Compound  Symmetry  Functional  Product of resistivity and electron mean free path along the least favourable axis [×10⁻¹⁶ Ω m²]
Ca-Pt-Ag compound Ca8Pt2Ag  No. 8  DFT (r2SCAN)  28.5